Simulation summary

r2SCAN's bands fitted to HSE06's (with spin-orbit coupling) run on Li2LaScCd2Sb2As2 (P-3m1), temperature: 300, bands: hse06, doping: 20 finished: band gap of the bands used, in HSE06 with spin-orbit coupling, negative for an overlap = 0.36 eV